MoNbTi metallic glass (atomic ratio Mo:Nb:Ti = 59:25:16) by r2SCAN (remark: a learned potential made the glass; some cells are partly ordered) → harmonic phonon specific heat at 500 K 0.279 J g⁻¹ K⁻¹, harmonic phonon specific heat at 600 K 0.281 J g⁻¹ K⁻¹
amorphous In53Ga18Zn15Sn14 oxide by r2SCAN+rVV10 (remark: a learned potential made the glass) → harmonic phonon specific heat at 100 K 0.175 J g⁻¹ K⁻¹, harmonic phonon specific heat at 150 K 0.255 J g⁻¹ K⁻¹, harmonic phonon specific heat at 200 K 0.316 J g⁻¹ K⁻¹, harmonic phonon specific heat at 250 K 0.361 J g⁻¹ K⁻¹, harmonic phonon specific heat at 300 K 0.393 J g⁻¹ K⁻¹, harmonic phonon specific heat at 400 K 0.433 J g⁻¹ K⁻¹
amorphous Si56Ba34B10 oxynitride with 25% N by r2SCAN+rVV10 (remark: a learned potential made the glass) → harmonic phonon specific heat at 100 K 0.209 J g⁻¹ K⁻¹, harmonic phonon specific heat at 150 K 0.293 J g⁻¹ K⁻¹, harmonic phonon specific heat at 200 K 0.361 J g⁻¹ K⁻¹, harmonic phonon specific heat at 250 K 0.418 J g⁻¹ K⁻¹, harmonic phonon specific heat at 300 K 0.464 J g⁻¹ K⁻¹, harmonic phonon specific heat at 400 K 0.533 J g⁻¹ K⁻¹
a-Ta–Si–O (21.4 at.% Ta, 8.3 at.% Si and 70.2 at.% O) by r2SCAN+rVV10 (remark: a learned potential made the glass) → harmonic phonon specific heat at 500 K 0.406 J g⁻¹ K⁻¹, harmonic phonon specific heat at 600 K 0.424 J g⁻¹ K⁻¹
a-Si–B–O–N (27.5 at.% Si, 12.4 at.% B, 33.1 at.% O and 27 at.% N) by r2SCAN+rVV10 (remark: a learned potential made the glass) → harmonic phonon specific heat at 100 K 0.222 J g⁻¹ K⁻¹, harmonic phonon specific heat at 150 K 0.377 J g⁻¹ K⁻¹, harmonic phonon specific heat at 200 K 0.517 J g⁻¹ K⁻¹, harmonic phonon specific heat at 250 K 0.640 J g⁻¹ K⁻¹, harmonic phonon specific heat at 300 K 0.747 J g⁻¹ K⁻¹, harmonic phonon specific heat at 400 K 0.912 J g⁻¹ K⁻¹
TiMoWSi metallic glass (atomic ratio Ti:Mo:W:Si = 58:24:6:12) by r2SCAN (remark: a learned potential made the glass) → harmonic phonon specific heat at 100 K 0.211 J g⁻¹ K⁻¹, harmonic phonon specific heat at 150 K 0.281 J g⁻¹ K⁻¹, harmonic phonon specific heat at 200 K 0.318 J g⁻¹ K⁻¹, harmonic phonon specific heat at 250 K 0.339 J g⁻¹ K⁻¹, harmonic phonon specific heat at 300 K 0.351 J g⁻¹ K⁻¹, harmonic phonon specific heat at 400 K 0.364 J g⁻¹ K⁻¹
amorphous Si75P25 oxide by r2SCAN+rVV10 (remark: a learned potential made the glass) → harmonic phonon specific heat at 500 K 0.963 J g⁻¹ K⁻¹, harmonic phonon specific heat at 600 K 1.03 J g⁻¹ K⁻¹
a-Si–B–Ge–O (18 at.% Si, 12 at.% B, 5.3 at.% Ge and 64.7 at.% O) by r2SCAN+rVV10 (remark: a learned potential made the glass; the cells have voids) → harmonic phonon specific heat at 500 K 0.928 J g⁻¹ K⁻¹, harmonic phonon specific heat at 600 K 0.994 J g⁻¹ K⁻¹
amorphous Sn34Al32In20Ga14 oxide by r2SCAN+rVV10 (remark: a learned potential made the glass) → harmonic phonon specific heat at 500 K 0.538 J g⁻¹ K⁻¹, harmonic phonon specific heat at 600 K 0.559 J g⁻¹ K⁻¹
a-Ta–Pb–O (20.2 at.% Ta, 14.6 at.% Pb and 65.2 at.% O) by r2SCAN+rVV10 (remark: a learned potential made the glass) → harmonic phonon specific heat at 100 K 0.131 J g⁻¹ K⁻¹, harmonic phonon specific heat at 150 K 0.175 J g⁻¹ K⁻¹, harmonic phonon specific heat at 200 K 0.209 J g⁻¹ K⁻¹, harmonic phonon specific heat at 250 K 0.234 J g⁻¹ K⁻¹, harmonic phonon specific heat at 300 K 0.253 J g⁻¹ K⁻¹, harmonic phonon specific heat at 400 K 0.277 J g⁻¹ K⁻¹
MgCuP metallic glass (atomic ratio Mg:Cu:P = 56:23:21) by r2SCAN (remark: a learned potential made the glass; the alloy has partly unmixed) → harmonic phonon specific heat at 500 K 0.695 J g⁻¹ K⁻¹, harmonic phonon specific heat at 600 K 0.702 J g⁻¹ K⁻¹
a-Zr–Al–Hf–O (20.1 at.% Zr, 11.6 at.% Al, 3.5 at.% Hf and 64.7 at.% O) by r2SCAN+rVV10 (remark: a learned potential made the glass) → harmonic phonon specific heat at 100 K 0.169 J g⁻¹ K⁻¹, harmonic phonon specific heat at 150 K 0.274 J g⁻¹ K⁻¹, harmonic phonon specific heat at 200 K 0.360 J g⁻¹ K⁻¹, harmonic phonon specific heat at 250 K 0.425 J g⁻¹ K⁻¹, harmonic phonon specific heat at 300 K 0.474 J g⁻¹ K⁻¹, harmonic phonon specific heat at 400 K 0.537 J g⁻¹ K⁻¹